Simulation summary

r2SCAN predicts that YSn3S6 (P21/m, no. 11) has a C46 of 1.8 GPa. r²SCAN+rVV10 predicts that MnGe2Se4 (R-3m, no. 166) has a C11 of 110 GPa, a C12 of 34.6 GPa, a C13 of 18.2 GPa, a C33 of 51.7 GPa, a C44 of 12.1 GPa and a C14 of 0.4 GPa. r2SCAN predicts that Nb12PtSn3 (Pmmm, no. 47) has a C11 of 305 GPa, a C12 of 122 GPa, a C13 of 111 GPa, a C22 of 307 GPa, a C23 of 116 GPa and a C33 of 312 GPa. r2SCAN gives Ti4GaN2 (Cmcm, no. 63) a C44 of 114 GPa, a C55 of 145 GPa and a C66 of 166 GPa. r2SCAN gives Pt5InSb (P4/mmm, no. 123) a C11 of 257 GPa, a C12 of 156 GPa, a C13 of 169 GPa, a C33 of 253 GPa, a C44 of 74.6 GPa and a C66 of 91.0 GPa. r2SCAN predicts that La3ScO6 (R-3, no. 148) has a C15 of 7.3 GPa. r2SCAN predicts that Sr3Mg2 (P4/mbm, no. 127) has a C11 of 27.3 GPa, a C12 of 10.8 GPa, a C13 of 16.4 GPa, a C33 of 20.5 GPa, a C44 of 14.8 GPa and a C66 of 9.2 GPa. r2SCAN gives Ca2GeO4 (Fddd, no. 70) a C11 of 174 GPa, a C12 of 52.8 GPa, a C13 of 73.7 GPa, a C22 of 176 GPa, a C23 of 45.3 GPa and a C33 of 224 GPa.